With DFT-r2SCAN, we obtain for cubic calcium hexaboride (#221) a unit cell volume of 70.80 Å³ and a number of atoms in the cell of 7.
Calculations on TiSnPtS6 (R3) with rVV10 yield a unit cell volume (hexagonal axes) of 577.0 Å³ and a number of atoms in the cell of 27.
Calculations on tetragonal ZnGaSnSb$_3$ (#122) with DFT-r2SCAN yield a unit cell volume (48 atoms) of 1472 Å³ and a volume per atom of 30.66 Å³.
Calculations on orthorhombic WMo$_2$Si$_6$ (#21) with DFT-PBE yield a unit cell volume of 244.7 Å³ and a number of formula units Z of 2.